| compound | symmetry | system | method | net spin magnetic moment per cell [μB] | maximum site-projected spin moment [μB] |
|---|---|---|---|---|---|
| α-Zn3V2O8 | - | Pt incorporated on the vanadium sublattice, 1 of 4 replaced | r2SCAN+rVV10 | 1 | 0.334 |
| Mg2CdZn3O6 | Pm | neutral Mg vacancy (site 1 of 2), 24 atoms per supercell | r2SCAN+D3(BJ)-ATM | 2 | 0.406 |